Simulation summary

Cu2GePdSe4 (I-42m, No. 121) | r2SCAN meta-GGA | partial DOS of Cu 3d states at EF per eV and Cu atom 0.35 | partial DOS of Pd 4d states at EF per eV and Pd atom 1.23 | partial DOS of Ge 4s states at EF per eV and Ge atom 0.029 | partial DOS of Ge 4p states at EF per eV and Ge atom 0.072 | partial DOS of Se 4p states at EF per eV and Se atom 0.60